First-principles data

hexagonal diamond Si (space group No. 194) by PET-OMat-S (machine-learned potential) => cell volume V (4 atoms) 81.68 Å³, volume per atom 20.42 Å³
InSiS (space group No. 166) by r2SCAN+rVV10 => cell volume V (hexagonal axes, 18 atoms) 419.6 Å³
GaAl2As3 (space group Imm2) by GFN1-xTB (tight binding) => cell volume V (12 atoms) 269.2 Å³, volume per atom 22.44 Å³
MgBeZn2Te4 (space group R3m) by hybrid DFT (HSE06) => cell volume V (hexagonal axes, 24 atoms) 682.4 Å³, volume per atom 28.43 Å³
ScPt4Al (space group Cmcm) by DFT (r2SCAN) => cell volume V (24 atoms) 371.8 Å³
titanium tin selenide TiSnSe4 (space group No. 74) by PET-MAD-S 1.6 (machine-learned potential) => cell volume V 597.9 Å³, number of atoms in the cell 24
Sc5Ag4Al intermetallic (space group No. 123) by HSEsol => cell volume V (Z = 1) 194.4 Å³, volume per atom 19.44 Å³
Nd2ScNO3 (space group I4mm) by DFT (PBEsol) => cell volume V 193.0 Å³, number of formula units Z 2
ZnRb2OS (space group No. 36) by DFT (PBE) => cell volume V 547.2 Å³, number of formula units Z 4, volume per atom 27.36 Å³
Hg2SiO4 (space group No. 70) by hybrid DFT (HSE06) => cell volume V 844.5 Å³, number of atoms in the cell 56
Na2CuSbS4 (space group Fmm2) by DFT (PBEsol) (remark: doubtful: it relaxed to a cell whose proportions differ from the given one's by over 8%) => cell volume V 768.1 Å³, number of atoms in the cell 32
MgPtBe2 (space group Cmcm) by DFT (PBEsol) => cell volume V (Z = 4) 221.3 Å³
Y5Ge3C (space group P63/mcm) by DFT (r2SCAN) => cell volume V (Z = 2) 406.1 Å³, volume per atom 22.56 Å³
Na2IrO3 (space group C2/m) by DFT (PBEsol) => cell volume V 271.4 Å³, number of atoms in the cell 24, volume per atom 11.31 Å³
Ag2CuAl2 intermetallic (space group No. 44) by PET-OMat-S (machine-learned potential) (remark: doubtful: it relaxed to a cell whose proportions differ from the given one's by over 8%) => cell volume V (10 atoms) 157.7 Å³
C10H10Cl2N2O2 (space group P21) by r2SCAN+rVV10 => cell volume V (Z = 2) 548.6 Å³
LaBiO2Te (space group P21/m) by hybrid DFT (HSE06) => cell volume V (Z = 2) 231.2 Å³
Ta3RhB4 (space group Pmmm) by DFT (PBE) => cell volume V 87.60 Å³, number of formula units Z 1
neodymium iron oxide NdFeO3 (space group No. 62) by PBE+D3 => cell volume V 238.2 Å³, number of formula units Z 4
WRu2Ir intermetallic (space group No. 40) by DFT (r2SCAN) => cell volume V 226.4 Å³, number of formula units Z 4
InSb3STeSe4 (space group Cm) by r2SCAN+D3(BJ)-ATM => cell volume V 561.5 Å³, number of formula units Z 2
cesium actinium selenide CsAcSe2 (space group No. 194) by MACE-MPA-0 (machine-learned potential) => cell volume V (Z = 2) 316.8 Å³
Ba2SrZn2 (space group P-3m1) by DFT-LDA => cell volume V 153.3 Å³, number of formula units Z 1, volume per atom 30.67 Å³
MoSBr (space group No. 216) by r2SCAN+rVV10 => cell volume V (Z = 16) 986.4 Å³
cesium chromium vanadium chloride CsCrVCl6 (space group No. 156) by r2SCAN+U => cell volume V (9 atoms) 275.8 Å³
C10H2CuF12O4 (space group No. 2) by optPBE-vdW => cell volume V (29 atoms) 337.1 Å³
aluminum indium gallium nitride AlIn2Ga3N6 (space group No. 8) by DFT (PBE) => cell volume V (24 atoms) 310.1 Å³
MnCo4Pd intermetallic (space group No. 10) by DFT (r2SCAN) => cell volume V 73.01 Å³, number of formula units Z 1, volume per atom 12.17 Å³
strontium lead titanium oxide SrPbTi2O6 (space group No. 121) by DFT (PBE) => cell volume V (Z = 2) 246.9 Å³
titanium molybdenum nitride TiMoN2 (space group No. 149) by r2SCAN-L => cell volume V (Z = 3) 118.6 Å³
vanadium telluride VTe2 (space group No. 58) by DFT (PBEsol) (remark: not the ground state) => cell volume V 136.8 Å³, number of formula units Z 2
Ta2WTe3S3 (space group Cm) by r2SCAN+D3(BJ) => cell volume V (Z = 2) 410.2 Å³, volume per atom 22.79 Å³